DFT results

Ni₄As₃SeS₄ (R3, rhombohedral) was studied in r2SCAN meta-GGA, where its volume equals 15.6 Å³ per atom.
RaK₆Br₈ (Fm-3m, cubic) was studied in r2SCAN+rVV10, where its volume equals 38.2 Å³ per atom.
Within HISS, Zr₂InScO₄ (Cmmm, orthorhombic) is found to have a volume of 13.0 Å³ per atom.
Within TM, Ga₅FeSc (P4/mmm, tetragonal) is found to have a volume of 15.6 Å³ per atom.
Within r2SCAN meta-GGA, Zn₅Cu₄Si (C2/m, monoclinic) is found to have a volume of 13.5 Å³ per atom.
γ-InSe (R3m, rhombohedral) was studied in SCAN, where its volume equals 30.2 Å³ per atom.
AlIn₃Pt₂Sc₂ (Cm, monoclinic) was studied in r2SCAN meta-GGA, where its volume equals 19.7 Å³ per atom.
Within PET-OMat-S (machine-learned potential), AgMnZr₂ (P4/mmm, tetragonal) (at a pressure of 7.5 GPa) is found to have a volume of 17.4 Å³ per atom.